DFT results

Sc2Ti3Ge4 [Pnma] by r2SCAN => net magnetic moment 2.11 μB/formula unit
Zn2BeO3 [No. 36] by r2SCAN+rVV10 => total spin moment 0.00 μB per formula unit
LaFeSe3 [No. 62] by MS-B86bl (remark: another spin order may be lower) => net moment 2.73 μB/formula unit
VSn3O8 [No. 71] by PBEsol (remark: another spin order may be lower) => total spin moment 1.00 μB per formula unit
C9H11MnN9O2 [C2/c] by r2SCAN+rVV10 => net magnetic moment 5.00 μB/formula unit
Ti4Ag3AuCd8 [No. 139] by PBEsol (remark: another spin order may be lower) => magnetic moment 4.99 μB/formula unit
Gd3RbK2S6 [C2/m] by v2-sregTM (remark: another spin order may be lower) => total spin moment 21.0 μB/formula unit
Ir2NiGa [No. 225] by r2SCAN => magnetic moment per formula unit 2.0 μB